1. V2TeSe3 (Pm): r²SCAN+rVV10 unit cell volume 131.4 Å³, number of atoms in the cell 6
2. ilmenite-type NiTiO3: r²SCAN unit cell volume (hexagonal axes) 300.0 Å³, number of atoms in the cell 30